MgBeC (space group P4/nmm), temperature: 300, mass of: Mg, mass: 1.0
functional: Boltzmann equation in r2SCAN+rVV10, with Mg's mass set to 1
wave-like tunneling fraction of the lattice thermal conductivity at 300 K from the Boltzmann transport equation in r2SCAN with the mass of one element altered: 0.32 %
relative weight of four-phonon processes in the scattering of heat-conducting phonons at 300 K after changing the mass of one atomic species (r2SCAN Boltzmann transport): 16.3 %
Λ50 at 300 K (phonon BTE, r2SCAN, mass of one element changed): 42.0 nm
a-axis lattice thermal conductivity κ_lat at 300 K with mass substitution on one element (r2SCAN, phonon BTE): 66.25 W m⁻¹ K⁻¹
κL along b at 300 K (r2SCAN, phonon BTE, modified mass for one element): 66.25 W m⁻¹ K⁻¹
lattice thermal conductivity along the c axis at 300 K (BTE, r2SCAN, one element's mass modified): 25.70 W m⁻¹ K⁻¹

AgInSiTe₄ (space group I4̄), temperature: 300, mass of: Ag, mass: 63.5
functional: Boltzmann equation in r2SCAN+rVV10, with Ag's mass set to 63.5
wave-like tunneling fraction of the lattice thermal conductivity at 300 K from the Boltzmann transport equation in r2SCAN with the mass of one element altered: 2.44 %
relative weight of four-phonon processes in the scattering of heat-conducting phonons at 300 K after changing the mass of one atomic species (r2SCAN Boltzmann transport): 15.7 %
Λ50 at 300 K (phonon BTE, r2SCAN, mass of one element changed): 57.6 nm
a-axis lattice thermal conductivity κ_lat at 300 K with mass substitution on one element (r2SCAN, phonon BTE): 1.88 W m⁻¹ K⁻¹
κL along b at 300 K (r2SCAN, phonon BTE, modified mass for one element): 1.88 W m⁻¹ K⁻¹
lattice thermal conductivity along the c axis at 300 K (BTE, r2SCAN, one element's mass modified): 2.65 W m⁻¹ K⁻¹

PbYBi₃Si₃O₁₃ (space group P6₃), temperature: 300, mass of: Y, mass: 175.0
functional: Boltzmann equation in r2SCAN, with Y's mass set to 175
wave-like tunneling fraction of the lattice thermal conductivity at 300 K from the Boltzmann transport equation in r2SCAN with the mass of one element altered: 55.29 %
relative weight of four-phonon processes in the scattering of heat-conducting phonons at 300 K after changing the mass of one atomic species (r2SCAN Boltzmann transport): 17.2 %
Λ50 at 300 K (phonon BTE, r2SCAN, mass of one element changed): 15.8 nm
a-axis lattice thermal conductivity κ_lat at 300 K with mass substitution on one element (r2SCAN, phonon BTE): 0.99 W m⁻¹ K⁻¹
κL along b at 300 K (r2SCAN, phonon BTE, modified mass for one element): 0.99 W m⁻¹ K⁻¹
lattice thermal conductivity along the c axis at 300 K (BTE, r2SCAN, one element's mass modified): 1.02 W m⁻¹ K⁻¹

lead metagermanate (space group R3̄), temperature: 300, mass of: Pb, mass: 118.7
functional: Boltzmann equation in r2SCAN+rVV10, with Pb's mass set to 118.7
wave-like tunneling fraction of the lattice thermal conductivity at 300 K from the Boltzmann transport equation in r2SCAN with the mass of one element altered: 1.75 %
relative weight of four-phonon processes in the scattering of heat-conducting phonons at 300 K after changing the mass of one atomic species (r2SCAN Boltzmann transport): 2.6 %
Λ50 at 300 K (phonon BTE, r2SCAN, mass of one element changed): 97.1 nm
a-axis lattice thermal conductivity κ_lat at 300 K with mass substitution on one element (r2SCAN, phonon BTE): 20.27 W m⁻¹ K⁻¹
κL along b at 300 K (r2SCAN, phonon BTE, modified mass for one element): 20.27 W m⁻¹ K⁻¹
lattice thermal conductivity along the c axis at 300 K (BTE, r2SCAN, one element's mass modified): 2.17 W m⁻¹ K⁻¹

RbCuHfS₃ (space group Cmcm), temperature: 300, mass of: Rb, mass: 204.4
functional: Boltzmann equation in r2SCAN, with Rb's mass set to 204.4
wave-like tunneling fraction of the lattice thermal conductivity at 300 K from the Boltzmann transport equation in r2SCAN with the mass of one element altered: 6.00 %
relative weight of four-phonon processes in the scattering of heat-conducting phonons at 300 K after changing the mass of one atomic species (r2SCAN Boltzmann transport): 17.0 %
Λ50 at 300 K (phonon BTE, r2SCAN, mass of one element changed): 11.5 nm
a-axis lattice thermal conductivity κ_lat at 300 K with mass substitution on one element (r2SCAN, phonon BTE): 3.75 W m⁻¹ K⁻¹
κL along b at 300 K (r2SCAN, phonon BTE, modified mass for one element): 0.86 W m⁻¹ K⁻¹
lattice thermal conductivity along the c axis at 300 K (BTE, r2SCAN, one element's mass modified): 3.28 W m⁻¹ K⁻¹

TlIn3S3 (space group Pnnm), temperature: 300, mass of: Tl, mass: 114.8
functional: Boltzmann equation in r2SCAN+rVV10, with Tl's mass set to 114.8
wave-like tunneling fraction of the lattice thermal conductivity at 300 K from the Boltzmann transport equation in r2SCAN with the mass of one element altered: 10.00 %
relative weight of four-phonon processes in the scattering of heat-conducting phonons at 300 K after changing the mass of one atomic species (r2SCAN Boltzmann transport): 11.0 %
Λ50 at 300 K (phonon BTE, r2SCAN, mass of one element changed): 34.6 nm
a-axis lattice thermal conductivity κ_lat at 300 K with mass substitution on one element (r2SCAN, phonon BTE): 0.79 W m⁻¹ K⁻¹
κL along b at 300 K (r2SCAN, phonon BTE, modified mass for one element): 1.19 W m⁻¹ K⁻¹
lattice thermal conductivity along the c axis at 300 K (BTE, r2SCAN, one element's mass modified): 2.27 W m⁻¹ K⁻¹